First-principles data

| formula | symmetry | system | functional | remark | result |
|---|---|---|---|---|---|
| monoclinic Mg-Pd-Al compound MgPd3Al9 | C2/m | - | DFT (r2SCAN) | - | unscreened Drude plasma energy 4.27 eV; unscreened plasma energy (minimum over polarisation directions) 3.93 eV; lowest volume plasmon energy E_p 16.59 eV; plasmonic FOM (−Re ε/Im ε) at 633 nm 0.29; solar-weighted absorptance of an optically thick sample 30 %; daylight transmittance of a 10 nm film 13 % |
| tetragonal Mg3B2N4 | I-4 | - | DFT (r2SCAN) | - | ΔE_f -1.06 eV atom⁻¹ |
| tetragonal V-Fe-Co compound V5Fe4Co | P4/mmm | - | DFT (r2SCAN) | - | ε_2 at 3 eV excluding the intraband (Drude) term 25; ε_2 at 5 eV excluding the intraband (Drude) term 9.2 |
| MnAu12In3 | P4/mmm | - | DFT (r2SCAN) | - | closest Au–Au contact distance 2.87 angstrom; d_NN(Mn–Au) 2.87 angstrom; d_NN(Au–In) 2.94 angstrom |
| orthorhombic EuAl2Se2S2 | Cccm | - | r²SCAN+rVV10 | - | onset of opposite-spin states below the top of the valence band 2.44 eV; opposite-spin CBM relative to the overall CBM 0.38 eV |
| Ti2ZnN | Cmcm | - | DFT (PBEsol) | - | mean density of states in a window of roughly ±0.2 eV centred on E_F 0.590 states/eV per atom |
| monoclinic NaNi3O6 (sodium nickel oxide) | Cm | - | r²SCAN+U+rVV10 | - | crystallographic density D_x 4.35 g/cm^3; signed distance to the hull of all other phases (positive above) 43 meV per atom |
| triclinic NaPuF5 (sodium plutonium fluoride) | P-1 | - | r²SCAN+U | - | E_above_hull 61 meV per atom; crystallographic density D_x 6.14 g/cm^3 |
| trigonal Ag5Cu4Ge2Sb | P3m1 | - | PET-OMat-S (machine-learned potential) | - | atomic volume 16.9 Å3/atom |
| TiGa2Al | I-4m2 | - | DFT (r2SCAN) | - | compression modulus 115 GPa |
| monoclinic Sr3Al2As3P | C2 | +2.4% uniaxial deformation along [100], cell otherwise fixed | DFT (r2SCAN) | - | energy difference ΔE with respect to the unstrained lattice 4.305 meV per atom; uniaxial stress (tension positive) 2.084 GPa |
| orthorhombic KNb3O8 (potassium niobium oxide) | Cmcm | substitutional molybdenum impurity at the niobium site, at (0, 0.37, 0.06), Wyckoff 8f | r²SCAN with HSE06 band edges | - | number of unpaired spins in charge state +1 0.00; number of unpaired spins in charge state 0 1 |
| film of P4/mbm V3B2(100) on Pbca PdSe2(001) | - | - | r²SCAN+rVV10 | this method failed a lab check: work of separation | work per unit area to separate the interface into two free surfaces 3.58 J m-2 |
| tetragonal La2ScRh4Sb3 (lanthanum scandium rhodium antimonide) | P-4m2 | - | DFT (r2SCAN) | - | unsigned quadrupole coupling constant (QCC) of Sc 18.1 MHz; Sc NQR frequency ν_NQR (highest line) 3.89 MHz |
| (111)-oriented orthorhombic K2Mg2Al2(OH)F11 surface | P212121 | - | DFT (r2SCAN) | perhaps lowered by a distortion | γ_surf 0.61 J m-2 |
| monoclinic Ca3Ga2As4 (calcium gallium arsenide) | C2/c | - | DFT (r2SCAN) | - | ΔE_f -1.03 eV atom⁻¹ |
| Pt(111)/Ni2Si(210) | - | - | r²SCAN+rVV10 | - | equilibrium interfacial distance d_0 1.74 angstrom |
| monoclinic BaBiO3 | C2/m | holes | r²SCAN + SOC | The undoped crystal's own electrons and holes change the coefficient by 10 μV/K or more up to 10¹⁸ per cm³ at 300 K, up to 10²⁰ at 600 K and up to 10²⁰ at 900 K, and the second set's often at heavier doping and lower temperature too. Those values, of which some even have their sign reversed, hang on the gap, and on giving electrons and holes the same relaxation time. r2SCAN usually makes a gap too narrow. HSE06 gives these bands a gap of 0.59 eV | maximum S²σ/τ at 300 K 29 ×10¹⁰ W/(m K² s); maximum S²σ/τ at 600 K 56 ×10¹⁰ W/(m K² s); maximum S²σ/τ at 900 K 75 ×10¹⁰ W/(m K² s) |
| YPd2In | P63/mmc | (11-21) surface | DFT (r2SCAN) | - | E_vac − E_F 3.80 eV |
| FeCd | P6/mmm | - | r²SCAN+DMFT at 600 K with a fixed double counting, paramagnetic | - | band gap of the paramagnetic state from DMFT 0.0 eV; largest equal-time local moment along one axis in DMFT 2.48 μB; largest dynamically screened local magnetic moment along a single axis in the paramagnetic phase (DMFT) 2.14 μB |
| orthorhombic Li2GeSe3 | Imm2 | +1% (001) biaxial strain | DFT (PBEsol) | - | lowest Γ-point phonon frequency excluding acoustic modes (imaginary reported as negative) 41.42 cm-1 |
| Ba2Sr2Sb2S | I4/mmm | - | r²SCAN+rVV10 | - | principal EFG component V_zz at the S site 3.32 ×10²¹ V/m²; EFG asymmetry (S) 0.00; unsigned quadrupole coupling constant (QCC) of S 5.58 MHz; S NQR frequency ν_NQR (highest line) 2.79 MHz |
| rhombohedral Bi3SbTe6 | R-3m | - | strained cells' levels (r²SCAN, without spin-orbit coupling) | - | electron deformation potential 4.1 eV |
| Sc3SiSe2 | C2/c | (110) surface, ending in half a plane of Sc over Se | DFT (r2SCAN) | - | E_vac − E_F 3.15 eV |
| trigonal SrFeIrO6 (strontium iron iridium oxide) | P312 | - | DFT (r2SCAN) | - | atomic volume 13.1 Å3/atom |
| tetragonal W-Ta-Al compound W2TaAl | P42/mmc | - | EAM (force field) | - | atomic volume 17.3 Å3/atom |
| orthorhombic Zr-Ti-Pt compound ZrTiPt | Imma | - | DFT (r2SCAN) | - | DOS(E_F) 0.68 per eV per atom |
| hexagonal Sc-Pt-In compound Sc3Pt2In3 | P-62m | - | DFT (r2SCAN) | - | ε_1 at 633 nm -6.0; Im(ε) at 633 nm 19 |
| orthorhombic MgRuGe2 (magnesium ruthenium germanide) | Cmcm | - | DFT (r2SCAN) | - | unscreened Drude plasma energy 2.63 eV; unscreened plasma energy (minimum over polarisation directions) 2.37 eV; lowest volume plasmon energy E_p 18.50 eV; solar-weighted absorptance of an optically thick sample 50 %; daylight transmittance of a 10 nm film 23 %; hyperbolic bandwidth 0.00 eV |
| Ag2ZnF4 | I4/mmm | - | hybrid DFT (HSE06) | - | calculated bandgap energy 2.99 eV |
| orthorhombic CaCoC2 (calcium cobalt carbide) | Amm2 | - | DFT (r2SCAN) | - | crystallographic density D_x 4.10 g/cm^3; signed distance to the hull of all other phases (positive above) 62 meV per atom; cohesive energy per atom 5.62 eV atom⁻¹ |
| tetragonal V-Cr-Ni compound V3Cr2Ni | P4/mmm | - | r²SCAN + SOC | - | MCA constant -0.34 MJ/m³; magnetization due to electron spin 0.13 T |